Computed values

Fe-P metallic glass (15 at.% P, balance Fe) | r2SCAN (remark: a learned potential made the glass) | vibrational contribution to the entropy at 300 K 3.40 k_B per atom | zero-point vibrational energy (ZPVE) 39.3 meV/atom
amorphous Si16Te84 | r2SCAN+rVV10 (remark: a learned potential made the glass) | vibrational contribution to the entropy at 300 K 5.66 k_B per atom | zero-point vibrational energy (ZPVE) 23.0 meV/atom